DFT results

crystal & space group & functional & remark & result \\
\hline
RuS$_{2}$ & Pnnm & r²SCAN & - & upper limit of the phonon spectrum 471 cm^-1; average phonon frequency 300 cm^-1; Debye temp. (from avg. phonon frequency) 576 K; width of the widest forbidden frequency range between phonon bands 0 cm^-1; phonon zero-point energy E$_{ZP}$ 55.8 meV atom⁻¹; specific heat capacity at constant volume c$_{V}$ (T = 298 K) 0.377 J/(g K) \\
Ba$_{6}$TeSe$_{2}$S$_{3}$ & C2/m & r2SCAN+rVV10 & - & upper limit of the phonon spectrum 235 cm^-1; maximum longitudinal phonon frequency at the Gamma point 235 cm^-1; average phonon frequency 111 cm^-1; Debye temp. (from avg. phonon frequency) 214 K; width of the widest forbidden frequency range between phonon bands 0 cm^-1; phonon zero-point energy E$_{ZP}$ 20.7 meV atom⁻¹ \\
VSbO4 & I41md & r²SCAN & may be too low, without LO-TO splitting & upper limit of the phonon spectrum 764 cm^-1 \\